r2SCAN+U+rVV10 shifted to the HSE06 gap gives KBaMnCl$_{5}$ (potassium barium manganese chloride) (#15) a photon energy hν at the 1 per micron onset of direct absorption of 5.73 eV, a calculated absorption onset relative to the band gap of 0.17 eV, a photon energy hν at the 10 per micron onset of direct absorption of 6.68 eV, a direct optical absorption coefficient α at λ = 589 nm of 0.00 per μm and an ideal PCE at 0.5 μm absorber thickness (direct transitions only) of 0.0 %. r2SCAN+rVV10 shifted to the HSE06 gap predicts that C$_{14}$H$_{8}$ClCuN$_{5}$O$_{4}$ (#9) has a photon energy hν at the 1 per micron onset of direct absorption of 3.52 eV, a calculated absorption onset relative to the band gap of 0.04 eV, a photon energy hν at the 10 per micron onset of direct absorption of 4.63 eV, a direct optical absorption coefficient α at λ = 589 nm of 0.00 per μm and an ideal PCE at 0.5 μm absorber thickness (direct transitions only) of 0.9 %. r2SCAN+rVV10 shifted to the HSE06 gap predicts that Cm$_{2}$SBr$_{4}$ (#15) has a photon energy hν at the 1 per micron onset of direct absorption of 4.13 eV, a calculated absorption onset relative to the band gap of 0.05 eV, a photon energy hν at the 10 per micron onset of direct absorption of 4.29 eV, a direct optical absorption coefficient α at λ = 589 nm of 0.00 per μm and an ideal PCE at 0.5 μm absorber thickness (direct transitions only) of 0.0 %. r2SCAN+rVV10 shifted to the HSE06 gap predicts that Rb$_{3}$La$_{2}$DySe$_{6}$ (rubidium lanthanum dysprosium selenide) (#12) (remark: 4f levels left out) has a photon energy hν at the 1 per micron onset of direct absorption of 3.34 eV, a calculated absorption onset relative to the band gap of 0.44 eV, a photon energy hν at the 10 per micron onset of direct absorption of 3.47 eV, a direct optical absorption coefficient α at λ = 589 nm of 0.00 per μm and an ideal PCE at 0.5 μm absorber thickness (direct transitions only) of 1.8 %. r2SCAN shifted to the HSE06 gap gives CdPaPuO$_{6}$ (cadmium protactinium plutonium oxide) (#102) a photon energy hν at the 1 per micron onset of direct absorption of 3.17 eV, a calculated absorption onset relative to the band gap of 0.19 eV, a photon energy hν at the 10 per micron onset of direct absorption of 4.46 eV, a direct optical absorption coefficient α at λ = 589 nm of 0.00 per μm and an ideal PCE at 0.5 μm absorber thickness (direct transitions only) of 2.6 %. r2SCAN shifted to the HSE06 gap predicts that Rb$_{3}$K$_{2}$TlF$_{6}$ (rubidium potassium thallium fluoride) (#12) has a photon energy hν at the 1 per micron onset of direct absorption of 5.45 eV, a calculated absorption onset relative to the band gap of 0.00 eV, a photon energy hν at the 10 per micron onset of direct absorption of 5.46 eV, a direct optical absorption coefficient α at λ = 589 nm of 0.00 per μm and an ideal PCE at 0.5 μm absorber thickness (direct transitions only) of 0.0 %. r2SCAN shifted to the HSE06 gap gives K$_{2}$(ClF$_{4}$)(HF$_{2}$) (#2) a photon energy hν at the 1 per micron onset of direct absorption of 5.93 eV, a calculated absorption onset relative to the band gap of 0.17 eV, a photon energy hν at the 10 per micron onset of direct absorption of 6.44 eV, a direct optical absorption coefficient α at λ = 589 nm of 0.00 per μm and an ideal PCE at 0.5 μm absorber thickness (direct transitions only) of 0.0 %. r2SCAN+rVV10 shifted to the HSE06 gap predicts that KCdAsCl$_{6}$ (#149) has a photon energy hν at the 1 per micron onset of direct absorption of 4.42 eV, a calculated absorption onset relative to the band gap of 0.03 eV, a photon energy hν at the 10 per micron onset of direct absorption of 4.51 eV, a direct optical absorption coefficient α at λ = 589 nm of 0.00 per μm and an ideal PCE at 0.5 μm absorber thickness (direct transitions only) of 0.0 %.